DFT results

Formula  Space group  Method  Result
ZrNi₂Sn₂  #129  r2SCAN  shortest Ni–Sn distance 2.39 Å; shortest Zr–Sn distance 3.10 Å
Li₃LaBi₂  #164  r2SCAN  shortest Li–Bi distance 2.84 Å; closest Li–Li contact distance 2.94 Å; shortest La–Bi distance 3.36 Å
BaAu₆Sn₈  #148  r2SCAN  shortest Au–Sn distance 2.72 Å; shortest Ba–Au distance 3.39 Å
Ni₄Zn₃Ge  #139  r2SCAN  shortest Ni–Ge distance 2.47 Å; shortest Ni–Zn distance 2.47 Å
Ce₂SeCl₂F₂  #166  r2SCAN+rVV10  shortest Ce–F distance 2.39 Å; shortest Cl–F distance 2.94 Å; shortest Ce–Se distance 3.16 Å
CsCuScCl₅  #15  r2SCAN+rVV10  shortest Cu–Cl distance 2.31 Å; shortest Sc–Cl distance 2.47 Å; shortest Cs–Cl distance 3.30 Å
HgRuF₅  #15  r2SCAN+rVV10  shortest Ru–F distance 1.96 Å; shortest Hg–F distance 2.27 Å
BaCaF  #129  r2SCAN+rVV10  shortest Ca–F distance 2.34 Å; closest Ba–Ba contact distance 3.94 Å
Sr3LaBi4Cu2O12  P1  r2SCAN+U+rVV10  shortest Cu–O distance 1.89 Å; shortest Bi–O distance 2.06 Å; shortest La–O distance 2.44 Å; shortest Sr–O distance 2.55 Å
TiTcPtAl  #216  r2SCAN  shortest Tc–Al distance 2.65 Å; shortest Ti–Pt distance 2.65 Å; shortest Ti–Tc distance 2.65 Å
KSr3(CO3)4  R32  r2SCAN  shortest C–O distance 1.28 Å; shortest Sr–O distance 2.47 Å; shortest K–O distance 2.77 Å
Mg2Rh5SnB2  P4/mbm  r2SCAN  shortest Rh–B distance 2.15 Å; shortest Rh–Sn distance 2.67 Å; shortest Mg–B distance 2.73 Å